crystal & space group & functional & result \\
\hline
Au6ZnGa & P-1 & r²SCAN & zinc electric field gradient (V_zz) 5.48 ×10²¹ V/m²; Zn quadrupolar asymmetry parameter η_Q 0.27; modulus of the zinc nuclear quadrupole coupling e²Qq/h 16.2 MHz; Zn NQR frequency ν_NQR (highest line) 4.79 MHz; gallium electric field gradient (V_zz) 9.21 ×10²¹ V/m²; Ga quadrupolar asymmetry parameter η_Q 0.11 \\
beta-YbPdSn & - & r²SCAN & palladium electric field gradient (V_zz) 7.06 ×10²¹ V/m²; Pd quadrupolar asymmetry parameter η_Q 0.25; modulus of the palladium nuclear quadrupole coupling e²Qq/h 113 MHz; Pd NQR frequency ν_NQR (highest line) 33.4 MHz; tin electric field gradient (V_zz) 13.5 ×10²¹ V/m²; Sn quadrupolar asymmetry parameter η_Q 0.20 \\
Li2SrCoO4 & #121 & r2SCAN+U & lithium electric field gradient (V_zz) 0.32 ×10²¹ V/m²; Li quadrupolar asymmetry parameter η_Q 0.00; modulus of the lithium nuclear quadrupole coupling e²Qq/h 0.310 MHz; Li NQR frequency ν_NQR (highest line) 0.155 MHz; strontium electric field gradient (V_zz) -0.77 ×10²¹ V/m²; Sr quadrupolar asymmetry parameter η_Q 0.00 \\
LaNiAuGa2 & #129 & r²SCAN & lanthanum electric field gradient (V_zz) 4.19 ×10²¹ V/m²; La quadrupolar asymmetry parameter η_Q 0.00; modulus of the lanthanum nuclear quadrupole coupling e²Qq/h 20.9 MHz; La NQR frequency ν_NQR (highest line) 4.47 MHz; nickel electric field gradient (V_zz) -1.30 ×10²¹ V/m²; Ni quadrupolar asymmetry parameter η_Q 0.00 \\
NbRh2Ir & P4/mmm & r²SCAN & niobium electric field gradient (V_zz) 1.47 ×10²¹ V/m²; Nb quadrupolar asymmetry parameter η_Q 0.00; modulus of the niobium nuclear quadrupole coupling e²Qq/h 11.4 MHz; Nb NQR frequency ν_NQR (highest line) 1.89 MHz; rhodium electric field gradient (V_zz) -2.37 ×10²¹ V/m²; Rh quadrupolar asymmetry parameter η_Q 0.73 \\
NbWZn4 & #216 & r²SCAN & niobium electric field gradient (V_zz) 0.00 ×10²¹ V/m²; tungsten electric field gradient (V_zz) 0.00 ×10²¹ V/m²; zinc electric field gradient (V_zz) 2.87 ×10²¹ V/m²; Zn quadrupolar asymmetry parameter η_Q 0.00; modulus of the zinc nuclear quadrupole coupling e²Qq/h 8.46 MHz; Zn NQR frequency ν_NQR (highest line) 2.54 MHz \\
K5WO6 & #12 & r²SCAN & tungsten electric field gradient (V_zz) -1.27 ×10²¹ V/m²; W quadrupolar asymmetry parameter η_Q 0.35 \\
CaRhPdSn2 & #129 & r²SCAN & palladium electric field gradient (V_zz) -4.05 ×10²¹ V/m²; Pd quadrupolar asymmetry parameter η_Q 0.00; modulus of the palladium nuclear quadrupole coupling e²Qq/h 64.7 MHz; Pd NQR frequency ν_NQR (highest line) 19.4 MHz \\
Ta2Al3 & #12 & r²SCAN & tantalum electric field gradient (V_zz) -24.1 ×10²¹ V/m²; Ta quadrupolar asymmetry parameter η_Q 0.21; modulus of the tantalum nuclear quadrupole coupling e²Qq/h 1851 MHz; Ta NQR frequency ν_NQR (highest line) 395 MHz \\
Nb2AsP & Imm2 & r²SCAN & arsenic electric field gradient (V_zz) 3.56 ×10²¹ V/m²; As quadrupolar asymmetry parameter η_Q 0.25; modulus of the arsenic nuclear quadrupole coupling e²Qq/h 26.8 MHz; As NQR frequency ν_NQR (highest line) 13.5 MHz; phosphorus electric field gradient (V_zz) 0.75 ×10²¹ V/m²; P quadrupolar asymmetry parameter η_Q 0.58 \\
CrF3 (chromium(III) fluoride) & #167 & r2SCAN+U & chromium electric field gradient (V_zz) -0.29 ×10²¹ V/m²; Cr quadrupolar asymmetry parameter η_Q 0.00; modulus of the chromium nuclear quadrupole coupling e²Qq/h 1.04 MHz; Cr NQR frequency ν_NQR (highest line) 0.521 MHz; fluorine electric field gradient (V_zz) 12.7 ×10²¹ V/m²; F quadrupolar asymmetry parameter η_Q 0.29 \\
CsCeBr4 & Cmcm & r2SCAN+U & cesium electric field gradient (V_zz) 4.68 ×10²¹ V/m²; Cs quadrupolar asymmetry parameter η_Q 0.76; modulus of the cesium nuclear quadrupole coupling e²Qq/h 0.388 MHz; Cs NQR frequency ν_NQR (highest line) 0.078 MHz \\
Mn2Co2RhPtAl2 & #115 & r²SCAN & aluminum electric field gradient (V_zz) 0.18 ×10²¹ V/m²; Al quadrupolar asymmetry parameter η_Q 0.93; modulus of the aluminum nuclear quadrupole coupling e²Qq/h 0.652 MHz; Al NQR frequency ν_NQR (highest line) 0.174 MHz \\
PtCu4Ga & #164 & r²SCAN & gallium electric field gradient (V_zz) -7.77 ×10²¹ V/m²; Ga quadrupolar asymmetry parameter η_Q 0.00; modulus of the gallium nuclear quadrupole coupling e²Qq/h 32.1 MHz; Ga NQR frequency ν_NQR (highest line) 16.1 MHz \\
AgCu2TeO6 & #15 & r2SCAN+U & tellurium electric field gradient (V_zz) -4.15 ×10²¹ V/m²; Te quadrupolar asymmetry parameter η_Q 0.24 \\
La4Sb2N & #139 & r2SCAN+rVV10 & antimony electric field gradient (V_zz) -5.36 ×10²¹ V/m²; Sb quadrupolar asymmetry parameter η_Q 0.00; modulus of the antimony nuclear quadrupole coupling e²Qq/h 70.4 MHz; Sb NQR frequency ν_NQR (highest line) 21.1 MHz; nitrogen electric field gradient (V_zz) 4.89 ×10²¹ V/m²; N quadrupolar asymmetry parameter η_Q 0.00 \\
Eu3Co2In15 & #127 & r²SCAN & cobalt electric field gradient (V_zz) -1.43 ×10²¹ V/m²; Co quadrupolar asymmetry parameter η_Q 0.17; modulus of the cobalt nuclear quadrupole coupling e²Qq/h 14.5 MHz; Co NQR frequency ν_NQR (highest line) 3.10 MHz \\
GdCuSi2 & #63 & r²SCAN & copper electric field gradient (V_zz) -1.35 ×10²¹ V/m²; Cu quadrupolar asymmetry parameter η_Q 0.25; modulus of the copper nuclear quadrupole coupling e²Qq/h 7.16 MHz; Cu NQR frequency ν_NQR (highest line) 3.62 MHz \\
La2MgRh4Sb3 & #115 & r²SCAN & lanthanum electric field gradient (V_zz) 4.20 ×10²¹ V/m²; La quadrupolar asymmetry parameter η_Q 0.48; modulus of the lanthanum nuclear quadrupole coupling e²Qq/h 20.9 MHz; La NQR frequency ν_NQR (highest line) 4.38 MHz; magnesium electric field gradient (V_zz) 0.58 ×10²¹ V/m²; Mg quadrupolar asymmetry parameter η_Q 0.00 \\
MgSe (magnesium selenide) & #87 & r2SCAN+rVV10 & magnesium electric field gradient (V_zz) 0.92 ×10²¹ V/m²; Mg quadrupolar asymmetry parameter η_Q 0.42; modulus of the magnesium nuclear quadrupole coupling e²Qq/h 4.40 MHz; Mg NQR frequency ν_NQR (highest line) 1.28 MHz; selenium electric field gradient (V_zz) -3.26 ×10²¹ V/m²; Se quadrupolar asymmetry parameter η_Q 0.99 \\
YZn4Ga3 & #123 & r²SCAN & yttrium electric field gradient (V_zz) 3.50 ×10²¹ V/m²; Y quadrupolar asymmetry parameter η_Q 0.00; zinc electric field gradient (V_zz) -1.34 ×10²¹ V/m²; Zn quadrupolar asymmetry parameter η_Q 0.31; modulus of the zinc nuclear quadrupole coupling e²Qq/h 3.95 MHz; Zn NQR frequency ν_NQR (highest line) 1.16 MHz \\
HoCoGe2 & #63 & r²SCAN & cobalt electric field gradient (V_zz) 0.39 ×10²¹ V/m²; Co quadrupolar asymmetry parameter η_Q 0.76; modulus of the cobalt nuclear quadrupole coupling e²Qq/h 3.92 MHz; Co NQR frequency ν_NQR (highest line) 0.787 MHz \\
MnCrV4O12 & #1 & r2SCAN+U & manganese electric field gradient (V_zz) -3.69 ×10²¹ V/m²; Mn quadrupolar asymmetry parameter η_Q 0.36; modulus of the manganese nuclear quadrupole coupling e²Qq/h 29.4 MHz; Mn NQR frequency ν_NQR (highest line) 8.61 MHz; chromium electric field gradient (V_zz) -3.77 ×10²¹ V/m²; Cr quadrupolar asymmetry parameter η_Q 0.38 \\
K4Ge(P2S6)2 & #15 & r2SCAN+rVV10 & germanium electric field gradient (V_zz) -3.66 ×10²¹ V/m²; Ge quadrupolar asymmetry parameter η_Q 0.32; modulus of the germanium nuclear quadrupole coupling e²Qq/h 17.3 MHz; Ge NQR frequency ν_NQR (highest line) 2.87 MHz \\
MnCo5Pt6 & #10 & r²SCAN & manganese electric field gradient (V_zz) -1.27 ×10²¹ V/m²; modulus of the manganese nuclear quadrupole coupling e²Qq/h 10.1 MHz; Mn NQR frequency ν_NQR (highest line) 3.03 MHz \\
Ba3YAl8 & R3m & r²SCAN & yttrium electric field gradient (V_zz) 0.28 ×10²¹ V/m²; Y quadrupolar asymmetry parameter η_Q 0.00 \\
NiCu4Zn & #12 & r²SCAN & nickel electric field gradient (V_zz) 1.41 ×10²¹ V/m²; Ni quadrupolar asymmetry parameter η_Q 0.63; modulus of the nickel nuclear quadrupole coupling e²Qq/h 5.52 MHz; Ni NQR frequency ν_NQR (highest line) 2.94 MHz; zinc electric field gradient (V_zz) -1.99 ×10²¹ V/m²; Zn quadrupolar asymmetry parameter η_Q 0.01 \\
Sc3TiC2S2 & #156 & r²SCAN & titanium electric field gradient (V_zz) -0.28 ×10²¹ V/m²; Ti quadrupolar asymmetry parameter η_Q 0.00; modulus of the titanium nuclear quadrupole coupling e²Qq/h 1.66 MHz; Ti NQR frequency ν_NQR (highest line) 0.357 MHz \\
Y3Sb2Se & #164 & r2SCAN+rVV10 & antimony electric field gradient (V_zz) 1.49 ×10²¹ V/m²; Sb quadrupolar asymmetry parameter η_Q 0.00; modulus of the antimony nuclear quadrupole coupling e²Qq/h 19.5 MHz; Sb NQR frequency ν_NQR (highest line) 5.85 MHz; selenium electric field gradient (V_zz) -4.28 ×10²¹ V/m²; Se quadrupolar asymmetry parameter η_Q 0.00 \\
Y2Sc2Rh & #15 & r²SCAN & yttrium electric field gradient (V_zz) -4.54 ×10²¹ V/m²; Y quadrupolar asymmetry parameter η_Q 0.48; scandium electric field gradient (V_zz) 2.66 ×10²¹ V/m²; Sc quadrupolar asymmetry parameter η_Q 0.49; modulus of the scandium nuclear quadrupole coupling e²Qq/h 14.2 MHz; Sc NQR frequency ν_NQR (highest line) 2.96 MHz \\
Ce3W2N6 & I4/mmm & r²SCAN & tungsten electric field gradient (V_zz) 36.1 ×10²¹ V/m²; W quadrupolar asymmetry parameter η_Q 0.00 \\
SrPtZnGe2 & I-4m2 & r²SCAN & strontium electric field gradient (V_zz) -0.62 ×10²¹ V/m²; Sr quadrupolar asymmetry parameter η_Q 0.00; modulus of the strontium nuclear quadrupole coupling e²Qq/h 4.58 MHz; Sr NQR frequency ν_NQR (highest line) 0.763 MHz; zinc electric field gradient (V_zz) -1.06 ×10²¹ V/m²; Zn quadrupolar asymmetry parameter η_Q 0.00 \\